Pd5BiAs (P4/mmm); r²SCAN; hull distance 2 meV atom⁻¹; energy of cohesion 3.99 eV/atom; Fermi-level density of states 0.65 per eV per atom; Sommerfeld constant without mass enhancement 10.71 mJ/(mol K²); volumetric mass density 11.35 g/cm^3; formation energy with SOC -0.293 eV/atom
Cu9Zn2Ge (P4/mmm); r²SCAN; hull distance 10 meV atom⁻¹; energy of cohesion 3.53 eV/atom; Fermi-level density of states 0.25 per eV per atom; Sommerfeld constant without mass enhancement 7.1 mJ/(mol K²); volumetric mass density 8.90 g/cm^3
Sr2Eu2Sb2O (I4/mmm); r²SCAN+rVV10; hull distance 0.0 meV atom⁻¹; energy of cohesion 4.31 eV/atom; Fermi-level density of states 0.07 per eV per atom; Sommerfeld constant without mass enhancement 1.19 mJ/(mol K²); volumetric mass density 6.02 g/cm^3; formation energy with SOC -1.869 eV/atom
ZrAg2Zn3 (P4/mmm); r²SCAN; hull distance 79 meV atom⁻¹; energy of cohesion 2.78 eV/atom; Fermi-level density of states 0.39 per eV per atom; Sommerfeld constant without mass enhancement 5.52 mJ/(mol K²); volumetric mass density 8.47 g/cm^3
SrScPt2Cu (I-4m2); r²SCAN; hull distance 63 meV atom⁻¹; energy of cohesion 5.04 eV/atom; Fermi-level density of states 0.51 per eV per atom; Sommerfeld constant without mass enhancement 5.95 mJ/(mol K²); volumetric mass density 9.46 g/cm^3; formation energy with SOC -0.793 eV/atom
HfPd3Au2 (Cmmm); r²SCAN; hull distance 0.0 meV atom⁻¹; energy of cohesion 4.85 eV/atom; Fermi-level density of states 0.30 per eV per atom; Sommerfeld constant without mass enhancement 4.26 mJ/(mol K²); volumetric mass density 15.05 g/cm^3; formation energy with SOC -0.610 eV/atom
Ta6V5Ru (Immm); r²SCAN; hull distance 73 meV atom⁻¹; energy of cohesion 6.57 eV/atom; Fermi-level density of states 1.18 per eV per atom; Sommerfeld constant without mass enhancement 33.5 mJ/(mol K²); volumetric mass density 12.62 g/cm^3; formation energy with SOC -0.133 eV/atom
Ag5Zn5Ga2 (C2/m); r²SCAN; hull distance 55 meV atom⁻¹; energy of cohesion 2.27 eV/atom; Fermi-level density of states 0.24 per eV per atom; Sommerfeld constant without mass enhancement 6.6 mJ/(mol K²); volumetric mass density 8.85 g/cm^3
V7S8 (P-1); r²SCAN; hull distance 8 meV atom⁻¹; energy of cohesion 5.06 eV/atom; Fermi-level density of states 0.08 per eV per atom; Sommerfeld constant without mass enhancement 2.7 mJ/(mol K²); volumetric mass density 4.18 g/cm^3 [measured: V7S8 (eliopoulosite, P3221): density 4.545 g/cm³ (single crystal, from empirical formula with minor Ni, Fe, Co, Mo, X-ray density)]
Sr2PdAu4Sn3 (P-4m2); r²SCAN; hull distance 62 meV atom⁻¹; energy of cohesion 3.68 eV/atom; Fermi-level density of states 0.41 per eV per atom; Sommerfeld constant without mass enhancement 9.8 mJ/(mol K²); volumetric mass density 9.85 g/cm^3; formation energy with SOC -0.577 eV/atom
VPt12In3 (P4/mmm); r²SCAN; hull distance 0.0 meV atom⁻¹; energy of cohesion 5.48 eV/atom; Fermi-level density of states 0.72 per eV per atom; Sommerfeld constant without mass enhancement 27.0 mJ/(mol K²); volumetric mass density 17.97 g/cm^3; formation energy with SOC -0.446 eV/atom
TiNb2Se4S2 (R3m); r²SCAN+rVV10; hull distance 83 meV atom⁻¹; energy of cohesion 5.05 eV/atom; Fermi-level density of states 0.32 per eV per atom; Sommerfeld constant without mass enhancement 6.75 mJ/(mol K²); volumetric mass density 5.26 g/cm^3